Simulation summary

With r2SCAN+rVV10 with HSE06 band edges, we obtain for a LaYO₃(110)/ZnSiAs₂(100) junction a valence band lineup (LaYO₃ measured from ZnSiAs₂) of -2.31 eV and a conduction band lineup (LaYO₃ measured from ZnSiAs₂) of 2.35 eV.

Calculations on Mg on La's site in Ba2LaAg5S6 [C2/m] with DFT-HSE06 yield a (-/+) level relative to the valence band maximum of 0.28 eV and a (-/+) level's depth below the conduction band minimum of 1.97 eV.

Calculations on Ti4GeSiC2 [P-6m2] with DFT-r2SCAN yield an incompressibility of 170 GPa.

With r2SCAN+rVV10, we obtain for triclinic C₈H₁₀N₁₄O₄ [P1̄] a distance to the convex hull of 472 meV per atom, an E_coh per atom of 4.50 eV atom⁻¹ and a theoretical density of 1.78 g cm⁻³.

Calculations on cubic Fe₁₇Mn₁₂ [I4̄3m] with DFT-r2SCAN yield an incompressibility of 115 GPa.

Calculations on tetragonal Nb₄O₅ [P4₂/nmc] with DFT-r2SCAN yield an electron effective mass in the ab plane of 2.9 m_0 and an effective electron mass in the c direction of 2.5 m_0.

With AMSET without the carriers' screening of phonons (r2SCAN's bands fitted to HSE06's, with spin-orbit coupling), we obtain for rhombohedral ordered MgSe₀.₇₅S₀.₂₅ [R3m] a μe (AMSET, 900 K) of 31 cm²/(V s), a (S²σ)_max (n-type, T = 900 K, AMSET) of 3.7 μW/(cm K²), an n-type Seebeck coefficient S (10¹⁹ cm⁻³, 900 K, AMSET) of -253 uV/K, a zT_max (n-type, 900 K, assumed κ_lat) of 0.26, a μe (AMSET, 900 K, second-best axis) of 32 cm²/(V s) and an intrinsic electron–polar-phonon scattering rate at 900 K of 217.0 per ps.

Calculations on cubic InZnPdIr [F4̄3m] with DFT-r2SCAN yield a Bader volume averaged over Ir sites of 20.2 Å3, a Bader volume averaged over Pd sites of 16.6 Å3, a Bader volume averaged over Zn sites of 11.2 Å3 and a Bader volume averaged over In sites of 13.8 Å3.